Calculations on Sb2S3 (space group R-3c) with PBEsol (remark: doubtful: it relaxed to a cell whose proportions differ from the given one's by over 8%) yield a calculated Eg (direct) of 0.808 eV. In experiments on Sb2S3 (Pnma), the smallest direct gap is 1.72 eV (single crystal, direct, optical absorption).
Calculations on SbAlF6 (space group R-3) with rev-vdW-DF2 yield a calculated Eg (direct) of 4.714 eV.
With HSE06, we obtain for the (010) surface of Sr2GeNAs (space group P2_1/m, No. 11) (7.9 Å film) a calculated Eg (direct) of 1.062 eV.
Calculations on Bi2O2Te (space group I4/mmm, No. 139) (-1.6% biaxial strain in the (110) plane) with HSE06 yield a calculated Eg (direct) of 1.656 eV, an energy relative to the unstrained structure of 5.397 meV per atom and an average in-plane stress (tensile positive) of -2.785 GPa.
Calculations on C6H4BCl3N2Te (space group C2/m, No. 12) with HSE06+D3(BJ) yield a calculated Eg (direct) of 2.014 eV.
Calculations on In4AlP4As (space group Imm2) (-1.5% biaxial strain in the (010) plane) with HSE06 yield a calculated Eg (direct) of 1.567 eV, an energy relative to the unstrained structure of 5.022 meV per atom and an average in-plane stress (tensile positive) of -2.156 GPa.
Calculations on pretulite (ScPO4) (+2.4% uniaxial strain along [100], other dimensions held) with HSE06 yield a calculated Eg (direct) of 6.845 eV.
Calculations on NaLuTe2 (space group R-3m, No. 166) with HSE06 yield a calculated Eg (direct) of 3.245 eV.
With LDA, we obtain for LiAgSO4 (space group I-4, No. 82) a calculated Eg (direct) of 3.134 eV.
Calculations on PbF4 (space group I-43m, No. 217) (at 2 GPa) with HSE06+D3(BJ) yield a calculated Eg (direct) of 1.780 eV.
Calculations on luzonite Ga3AlAs4 (space group P-43m) with HSE06 yield a calculated Eg (direct) of 1.696 eV. When Ga0.75Al0.25As (alloy, F-43m) is measured, the band gap is 1.81 eV (film, 300 K, direct, reflectivity).
Calculations on GaAl3As3Sb (space group P3m1, No. 156) (+1.2% biaxial strain in the (0001) plane) with HSE06 yield a calculated Eg (direct) of 0.811 eV, an energy relative to the unstrained structure of 3.353 meV per atom and an average in-plane stress (tensile positive) of 1.793 GPa.
Calculations on InAlSb2 (space group P3m1, No. 156) (-1.5% biaxial strain in the (0001) plane) with evGW0@r²SCAN yield a calculated Eg (direct) of 1.274 eV.
With rMS-RPBEl, we obtain for RbSc2TlSe4 (space group P-6m2, No. 187) a calculated Eg (direct) of 2.047 eV.
With revTPSS, we obtain for Rb2HOBr (space group P21/m) (+0.5% uniaxial strain along [001]) a calculated Eg (direct) of 3.881 eV.
With HSE06, we obtain for InGaBP3 (space group P3m1) a calculated Eg (direct) of 0.919 eV.
With HSE06, we obtain for La3Li3Sb4 (space group I-43d, No. 220) a calculated Eg (direct) of 0.585 eV.
Calculations on MgK2SiTeSe3 (space group Cm, No. 8) with HSE06 yield a calculated Eg (direct) of 3.149 eV, a directionally averaged hole effective mass (harmonic mean) of 0.738 m_e and a median of the optical transition energies of 6.419 eV.
With HSE06, we obtain for Sr2PtNiO6 (space group R-3, No. 148) (-1.5% biaxial strain in the (11-20) plane, other dimensions held) a calculated Eg (direct) of 0.928 eV.
Calculations on Ga3N2Sb (space group R32, No. 155) with HSE06 yield a calculated Eg (direct) of 1.977 eV and a directionally averaged hole effective mass (harmonic mean) of 1.770 m_e.
With PBEsol, we obtain for Na2CaHfTe4 (space group P2/m, No. 10) (-0.8% biaxial strain in the (001) plane) (remark: doubtful: the gap is so narrow that the bands may be crossed or inverted) a calculated Eg (direct) of 0.083 eV.
With HSE06+D3(BJ), we obtain for Al2SeS (space group R3m, No. 160) (on the lattice of Ga2SeS) a calculated Eg (direct) of 3.116 eV.
Calculations on Ba2PdTe (space group R-3m, No. 166) with M05 yield a calculated Eg (direct) of 1.647 eV.
Calculations on K2GeBr4 (space group C2/m, No. 12) with r²SCANh yield a calculated Eg (direct) of 3.432 eV.